## Ba2AgIn2 (C2/m)
r2SCAN results
⟨q_Bader⟩(Ba): 1.12 e
⟨q_Bader⟩(Ag): -0.83 e
⟨q_Bader⟩(In): -0.70 e

## Ce6IrBr10 (No. 2)
r2SCAN+U results
⟨q_Bader⟩(Ce): 1.67 e
⟨q_Bader⟩(Ir): -2.66 e
⟨q_Bader⟩(Br): -0.74 e

## KCoHfSe3 (P21/m)
r2SCAN results
⟨q_Bader⟩(K): 0.82 e
⟨q_Bader⟩(Co): 0.43 e
⟨q_Bader⟩(Hf): 2.04 e
⟨q_Bader⟩(Se): -1.10 e

## Tl2AgBaBr5 (Cmc21)
r2SCAN+rVV10 results
⟨q_Bader⟩(Tl): 0.68 e
⟨q_Bader⟩(Ag): 0.46 e
⟨q_Bader⟩(Ba): 1.55 e
⟨q_Bader⟩(Br): -0.67 e

## La7GeN5 (No. 63)
r2SCAN results
⟨q_Bader⟩(La): 1.56 e
⟨q_Bader⟩(Ge): -1.78 e
⟨q_Bader⟩(N): -1.83 e

## FeAu2 (C2/m)
r2SCAN results
⟨q_Bader⟩(Fe): 0.63 e
⟨q_Bader⟩(Au): -0.32 e

## YPdAgSi2 (No. 119)
r2SCAN results
⟨q_Bader⟩(Y): 1.75 e
⟨q_Bader⟩(Pd): -0.77 e
⟨q_Bader⟩(Ag): -0.42 e
⟨q_Bader⟩(Si): -0.28 e

## C7H14O6 (No. 5)
r2SCAN+rVV10 results
⟨q_Bader⟩(C): 0.58 e
⟨q_Bader⟩(H): 0.21 e
⟨q_Bader⟩(O): -1.17 e

## La2MnVS6 (No. 14)
r2SCAN results
⟨q_Bader⟩(La): 1.95 e
⟨q_Bader⟩(Mn): 1.33 e
⟨q_Bader⟩(V): 1.57 e
⟨q_Bader⟩(S): -1.13 e

## CuCdSnO4 (Imma)
r2SCAN+U results
⟨q_Bader⟩(Cu): 1.21 e
⟨q_Bader⟩(Cd): 1.28 e
⟨q_Bader⟩(Sn): 2.53 e
⟨q_Bader⟩(O): -1.26 e

## Pb2Cu(PO4)2 (No. 12)
r2SCAN+U results
⟨q_Bader⟩(Pb): 1.54 e
⟨q_Bader⟩(Cu): 1.28 e
⟨q_Bader⟩(P): 3.85 e
⟨q_Bader⟩(O): -1.51 e

## TiPd6Pt (No. 123)
r2SCAN results
⟨q_Bader⟩(Ti): 1.60 e
⟨q_Bader⟩(Pd): -0.22 e
⟨q_Bader⟩(Pt): -0.30 e